| crystal | symmetry | system | method | remark | result | experiment |
|---|---|---|---|---|---|---|
| magnesium oxide (100) covered by Sr<sub>3</sub>Ti<sub>2</sub>O<sub>7</sub> (001) | - | - | r2SCAN+rVV10 with HSE06 band edges | - | hole barrier from Sr<sub>3</sub>Ti<sub>2</sub>O<sub>7</sub> into MgO 0.86 eV; electron barrier from MgO into Sr<sub>3</sub>Ti<sub>2</sub>O<sub>7</sub> -2.38 eV | - |
| β-Ga<sub>2</sub>O<sub>3</sub> (001) with an Ag<sub>3</sub>Sb overlayer | - | - | DFT-r2SCAN | - | interfacial energy 1.43 J/m^2 | - |
| monoclinic NaNi(SO<sub>4</sub>)F | C2/c | - | r2SCAN+U | - | normalized volume derivative of the magnetic moment, (V/M)(dM/dV) 0.00; bulk modulus −V(∂P/∂V) 73.2 GPa | - |
| marcasite-type RuTe<sub>2</sub> | Pnnm | - | HSE06 + SOC | - | undoped electrical conductivity over relaxation time at 600 K 0.00047 ×10¹⁸ per Ω m s; undoped electrical conductivity over relaxation time at 900 K 0.023 ×10¹⁸ per Ω m s | - |
| V2CoRu3GeAs | Pmm2 | - | DFT-PBEsol | - | ΔE<sub>f</sub> -0.22 eV/atom | - |
| monoclinic Ca<sub>2</sub>GaNbO<sub>6</sub> | C2/m | - | DFT-r2SCAN | - | ΔE<sub>f</sub> -2.96 eV/atom | - |
| Bi2ZnO5 | Pbca | - | r2SCAN + SOC | - | spin splitting of the valence band 0.00 meV; valence-band linear Rashba/Dresselhaus spin-splitting coefficient 0.00 eV Å; CB spin splitting 0.00 meV; spin-splitting parameter α of the conduction band 0.00 eV Å | - |
| tetragonal La<sub>2</sub>YIn | I4/mmm | - | DFT-r2SCAN | - | reflectance (λ = 450 nm) 64 %; reflectance (λ = 550 nm) 63 %; reflectance (λ = 633 nm) 62 %; reflectance (λ = 650 nm) 62 % | - |
| tetragonal K<sub>5</sub>In<sub>3</sub>F<sub>14</sub> | P4/mnc | - | DFT-HSE06 | - | calculated band gap 7.03 eV | - |
| monoclinic K<sub>3</sub>GaSe<sub>3</sub> | P2<sub>1</sub>/c | - | DFT-r2SCAN | - | volume 31.4 A^3/atom | - |
| tetragonal CaNiGa<sub>3</sub> | I4mm | - | DFT-r2SCAN | - | CIELAB lightness L* 81; a* value 3; colour coordinate b* 15; C*<sub>ab</sub> 15 | - |
| triclinic Na<sub>2</sub>Ni(SeO<sub>4</sub>)<sub>2</sub>·2H<sub>2</sub>O | P-1 | for T = 300 K | r2SCAN+U | - | lattice heat conductivity 2.2 W m⁻¹ K⁻¹; lattice thermal conductivity κ<sub>l</sub> in the absence of isotopic disorder 2.2 W m⁻¹ K⁻¹; κ<sub>ph</sub> with boundary scattering for 100 nm grains 1.9 W m⁻¹ K⁻¹; lattice thermal diffusivity 0.86 mm²/s; C<sub>V</sub> per unit volume 2.52 MJ/(m³ K) | - |
| K2SnSi3O9 | R3 | - | DFT-r2SCAN | - | modulus of rigidity 43.6 GPa; tensile modulus 101 GPa; Poisson ratio 0.16; crystallographic density D<sub>x</sub> 3.19 g cm⁻³; bulk modulus −V(∂P/∂V) 49.1 GPa; Ranganathan–Ostoja-Starzewski anisotropy index 0.14 | - |
| orthorhombic Ba<sub>4</sub>Lu<sub>6</sub>O<sub>13</sub> | Iba2 | - | DFT-r2SCAN | - | static ε<sub>r</sub> 17.1 | - |
| tetragonal Mg<sub>3</sub>CdTe<sub>4</sub> | P-4m2 | Li incorporated on the Mg sublattice (Li<sub>Mg</sub>), crystallographic site 2f, (x, y, z) = (0.5, 0.5, 0.25) | r2SCAN+rVV10 with HSE06 band edges | further charges may be stable | zero-phonon energy for electron capture at a centre of charge 0 2.22 eV; relaxation energy for electron capture in charge state 0 0.46 eV; mean phonon energy of the q → q − 1 electron-capture transition with q = 0 21 meV; lower limit of the Huang-Rhys parameter for electron capture at q = 0 21.4; classical electron capture barrier for charge state 0 1.70 eV; free-to-bound emission peak (radiative electron capture, initial q = 0) 1.76 eV | - |
| monoclinic Ag<sub>2</sub>HgSiSe<sub>2</sub>S<sub>2</sub> | C2 | - | DFT-r2SCAN | - | refractive index for light polarized at θ = 67° from z and φ = 0° from x 2.690; refractive index for light polarized along the b axis 2.803; refractive index for light polarized at θ = 23° from z and φ = 180° from x 2.810 | - |
| trigonal Ba<sub>3</sub>Lu<sub>2</sub>MoO<sub>9</sub> | P-3m1 | - | DFT-r2SCAN | - | Mo–O nearest-neighbor distance 1.93 Å; Lu–O nearest-neighbor distance 2.11 Å; Ba–O nearest-neighbor distance 2.89 Å | - |
| orthorhombic VO<sub>2</sub> | Pnnm | in the MnO<sub>2</sub> lattice | r2SCAN+SOC | - | magnetization M 0.33 Bohr magnetons per atom | - |
| tetragonal LaYAs<sub>2</sub> | P4/mmm | - | r2SCAN+rVV10 | - | plasma energy 0.90 eV; square root of the mean-square Fermi velocity 3.89 ×10⁵ m/s; ρ·λ 250 ×10⁻¹⁶ Ω m²; lowest free-carrier plasma energy 0.82 eV; maximum plasma frequency 1.04 eV; electrical resistivity times electron mean free path (ρ·λ) for transport along the best axis 197 ×10⁻¹⁶ Ω m² | - |
| tetragonal TaFe<sub>2</sub>Pd<sub>9</sub> | P4/mmm | - | DFT-r2SCAN | - | ⟨V<sub>Bader</sub>⟩(Ta) 12.6 Å³; ⟨V<sub>Bader</sub>⟩(Fe) 11.1 Å³; ⟨V<sub>Bader</sub>⟩(Pd) 15.7 Å³ | - |
| cubic TaVCrRu | F-43m | - | DFT-r2SCAN | - | N(E<sub>F</sub>) including spin-orbit coupling 0.27 per eV per atom; cohesive energy with SOC 5.65 eV/atom | - |
| triclinic BiNbO<sub>4</sub> | - | - | DFT-r2SCAN | - | crystallographic density D<sub>x</sub> 7.36 g cm⁻³; E<sub>hull</sub> (compound itself excluded from the hull) 7 meV/atom; cohesive energy E<sub>c</sub> 5.62 eV/atom | BiNbO4 (phase not stated): density = 7.297 g/cm³ (from XRD lattice parameters) |
| chalcopyrite CuGaSe<sub>2</sub> | - | - | r2SCAN+rVV10 | - | modulus of rigidity 32 GPa; tensile modulus 84 GPa | - |
| NaSc(BH4)4 | Cmcm | - | DFT-r2SCAN | has imaginary modes | lowest phonon frequency ω<sub>min</sub> (imaginary shown as negative) -154 cm-1; upper limit of the phonon spectrum 2597 cm-1; highest LO phonon frequency at Γ 2597 cm-1 | - |
| orthorhombic ThNiCd | Cmcm | - | DFT-r2SCAN | - | product of resistivity and electron mean free path along the least favourable axis 35.6 ×10⁻¹⁶ Ω m² | - |
| KCeTe2 | R-3m | - | r2SCAN+rVV10 | - | Pugh ratio (K/G) 1.66; longitudinal wave speed c<sub>L</sub> 3.30 km/s; v<sub>t</sub> 1.90 km/s; mean sound velocity v<sub>m</sub> 2.11 km/s; Debye characteristic temperature 188 K; minimum lattice thermal conductivity κ<sub>min</sub> 0.35 W m⁻¹ K⁻¹ | - |
| melt-quenched amorphous In<sub>0.54</sub>Zn<sub>0.34</sub>Si<sub>0.06</sub>Sn<sub>0.06</sub>O<sub>1.39</sub> | - | - | r2SCAN+rVV10 | a learned potential made the glass; this method failed its lab check; its conductivities tend to be low | κ<sub>AF</sub>(100 K) 0.436 W m⁻¹ K⁻¹; κ<sub>AF</sub>(150 K) 0.562 W m⁻¹ K⁻¹; κ<sub>AF</sub>(200 K) 0.646 W m⁻¹ K⁻¹; κ<sub>AF</sub>(250 K) 0.704 W m⁻¹ K⁻¹; κ<sub>AF</sub>(400 K) 0.789 W m⁻¹ K⁻¹; κ<sub>AF</sub>(500 K) 0.814 W m⁻¹ K⁻¹ | - |
| La3AcH8 | Pm-3m | - | DFT-r2SCAN | - | CIELAB lightness L* 65; a* value -2; colour coordinate b* 32; C*<sub>ab</sub> 32 | - |
| orthorhombic TiFeB<sub>3</sub> | Cmcm | - | DFT-r2SCAN | - | ⟨V<sub>Bader</sub>⟩(Ti) 8.0 Å³; ⟨V<sub>Bader</sub>⟩(Fe) 9.5 Å³; ⟨V<sub>Bader</sub>⟩(B) 8.1 Å³ | - |
| orthorhombic barium titanate (100) with a titanium (10-11) overlayer | - | - | r2SCAN+rVV10 with HSE06 band edges | this method failed a lab check: a barrier's change between two metals on one substrate | electron barrier height 0.18 eV; hole barrier height 3.34 eV | - |
| C14H18Cl2N2Pt | P21/c | - | r2SCAN+rVV10 | - | calculated band gap 2.99 eV | - |
| Cu2DyGe2 | I4/mmm | - | DFT-r2SCAN | - | wavelength of the dip in reflectivity 510 nm; R at the reflectance dip 44 % | - |